Calculated properties

At the r²SCAN level, Fe3Mn (space group P6_3/mmc) shows a J_s of 0.73 T and a spin polarization at the Fermi level of -61 %. According to r2SCAN+rVV10, K2CuCrSe4 (space group Fddd) has a J_s of 0.055 T and a spin polarization at the Fermi level of 100 %. At the r²SCAN level, CaAc2IrO6 (space group P21/c) shows a J_s of 0.081 T. According to r²SCAN, FePt2Rh (space group I4/mmm) has a J_s of 1.04 T and a spin polarization at the Fermi level of -7 %. According to r²SCAN, Ge3PV12 (space group Pmmm) has a J_s of 0.039 T and a spin polarization at the Fermi level of -13 %. According to r2SCAN+U, CeFO (space group P4/nmm) has a J_s of 0.25 T. According to r²SCAN, ordered Ba1.5Sr2.5Cu3CoO12 (space group Cm) has a J_s of 0.023 T and a spin polarization at the Fermi level of -25 %. According to r2SCAN+U, Cl6K3Pu (space group R-3) has a J_s of 0.17 T. At the r²SCAN level, Os2PuSi2 (space group I4/mmm) shows a J_s of 0.76 T and a spin polarization at the Fermi level of 8 %. At the r²SCAN level, Cs4KCd3F12 (space group Im-3m) shows a J_s of 0.031 T and a spin polarization at the Fermi level of -99 %. According to r²SCAN, CuCr4Se8 (space group F-43m) has a J_s of 0.44 T and a spin polarization at the Fermi level of 33 %. At the r²SCAN level, Am2O2Pb (space group I4/mmm) shows a J_s of 1.27 T and a spin polarization at the Fermi level of 82 %. According to r2SCAN+U, AmO3Pu (space group Pnma) has a J_s of 1.64 T and a spin polarization at the Fermi level of 100 %. At the r²SCAN level, Ni9Ga2S2 (space group I-4m2) shows a J_s of 0.048 T and a spin polarization at the Fermi level of -15 %. According to r²SCAN, CuO6PtSb (space group P-31c) has a J_s of 0.24 T and a spin polarization at the Fermi level of -94 %. At the r²SCAN level, Y3C (space group R-3m) shows a J_s of 0.11 T and a spin polarization at the Fermi level of 64 %. According to r²SCAN, AuNTi3 (space group Pm-3m) has a J_s of 0.20 T and a spin polarization at the Fermi level of 64 %. According to r²SCAN, F8NpRb3 (space group I4/mmm) has a J_s of 0.10 T. According to r2SCAN+rVV10, AsBa4 (space group Cm) has a J_s of 0.040 T and a spin polarization at the Fermi level of 20 %. At the r2SCAN+U level, Cr2NiO24P6V3 (space group P1) shows a J_s of 0.028 T. According to r²SCAN, Co5InTi4 (space group P4/mmm) has a J_s of 0.36 T and a spin polarization at the Fermi level of 58 %. At the r²SCAN level, La10Sn3Bi3 (space group P-62m) shows a J_s of 0.13 T and a spin polarization at the Fermi level of -3 %. At the r²SCAN level, Fe3Co2Ir3 (space group Pmmm) shows a J_s of 1.77 T and a spin polarization at the Fermi level of -37 %. At the r²SCAN level, GeNb2Ni (space group P2_1/m) shows a J_s of 0.084 T and a spin polarization at the Fermi level of -20 %.